DFT results

When monoclinic Fe2MnCa3O8 (P21) is calculated with r2SCAN+U shifted to the HSE06 gap, the nb(589 nm) is 2.35, the RI at 589 nm (vibration direction 36° from a) is 2.36 and the RI at 589 nm (36° from the c axis) is 2.37. When orthorhombic Rh3Dy2Si5 (Ibam) is calculated with r2SCAN, the shortest Rh–Si distance is 2.33 angstrom and the shortest Dy–Si distance is 2.96 angstrom. We ran r2SCAN on orthorhombic RhNiDy (Imma) and found that its average volume per atom is 16.1 Å3/atom. We ran r2SCAN on monoclinic Ga9Ir2 (Pc) and found that its reflectivity (450 nm) is 58 %, its reflectivity (550 nm) is 56 %, its reflectivity (633 nm) is 56 % and its reflectivity (650 nm) is 56 %.